When zinc-blende ZnSe (F-43m) is calculated with r2SCAN, the static dielectric constant κ is 9. In experiments on ZnSe (F-43m), the static permittivity is 9.1 (unclamped).

When Ga2MnTeSe3 (No. 1) is calculated with r2SCAN+rVV10 and PBEsol+U, the static dielectric constant κ is 11.

We ran r2SCAN on LiNbO3-type TiMgO3 (+2% (10-10) biaxial strain) and found that its static dielectric constant κ is 21. As measured, unstrained TiMgO3 (R-3) has a static permittivity of 17.

We ran r2SCAN on BaHfF6 (Cmme) (remark: has imaginary modes) and found that its static dielectric constant κ is 10.

When Ga2O3 (Pbca) is calculated with r2SCAN, the static dielectric constant κ is 15. When Ga2O3 (β, C2/m) is measured, the static permittivity is 10.2 (297 K, at 5 to 500 kHz).

We ran PBEsol on NaO (No. 194) (under an applied pressure of 1.5 GPa) and found that its static dielectric constant κ is 7.

We ran r2SCAN on Li2PtO3 (C2/m) (at 5 GPa) and found that its static dielectric constant κ is 14.

When Li4SrN2 (I41/amd) is calculated with r2SCAN, the static dielectric constant κ is 12.

We ran r2SCAN and r2SCAN+rVV10 on Mo3Se2S4 (No. 156) and found that its static dielectric constant κ is 12.

We ran r2SCAN on KRbPo (No. 119) and found that its static dielectric constant κ is 6.

When Nb3LiO8 (No. 14) is calculated with revPBE+D3, the static dielectric constant κ is 36. Measurements on it find a static permittivity of 34 (ceramic, at microwave frequency).

We ran PBEsol on TiSiO4 (No. 216) and found that its static dielectric constant κ is 5. In the lab, Ti0.5Si0.5O2 (alloy) shows a static permittivity of 23 (sol-gel film calcined at 600 C, 0.5 kHz to 13 MHz, approximate).